* zinc-blende GaSb, Cr diffusing interstitially, q = +1, unpaired electrons: 5: r2SCAN E$_{m}$ (3D) 0.38 eV
* Mg15PbC8 in F-43m: r2SCANh crystallographic density D$_{x}$ 3.32 g/cc, formation energy with respect to competing phases 364 meV/atom
* junction between GaAs$_{0.1875}$Sb$_{0.8125}$ and InP, pseudomorphic on InP(001): HSE06+SOC conduction band offset ΔE$_{c}$ (positive if lower in GaAs$_{0.1875}$Sb$_{0.8125}$) -0.355 eV, valence band offset ΔE$_{v}$ (positive if lower in InP) 1.109 eV, theoretical bandgap of GaAs$_{0.1875}$Sb$_{0.8125}$ 0.630 eV, theoretical bandgap of InP 1.384 eV
* monoclinic Cl6 In2 Pu1 in P2$_{1}$/c, #14: r2SCAN+U magnetic moment 0.44 μ_B/atom
* monoclinic P2 Pt1 S6 in C2, #5, H in an interstitial position: r2SCAN+rVV10 with HSE06 band edges zero-phonon line for hole capture in charge state 0 1.42 eV, d$_{FC}$ (hole capture, initial charge state 0) 0.58 eV, photoluminescence peak energy for radiative recombination of a valence-band hole with the defect in charge state 0 0.84 eV, free-to-bound emission linewidth at 300 K (hole capture in charge state 0) 0.43 eV
* orthorhombic ordered Mg$_{0.75}$Zn$_{0.25}$S$_{0.25}$Te$_{0.25}$Se$_{0.5}$ in Amm2, #38: r2SCAN θ$_{D}$ from the mean sound velocity 258.3 K
* P63/mmc V2AlC(0001) on I4/mmm Ba2SnO4(001): r2SCAN+rVV10 (remark: this method failed a lab check: work of separation) work per unit area to separate the interface into two free surfaces 1.74 J m-2
* rhombohedral Au3 Sb1 Te1 in R3m, #160: r2SCAN+rVV10 CIELAB lightness L* 74, colour parameter a* -1, b* value 5, C*$_{ab}$ 5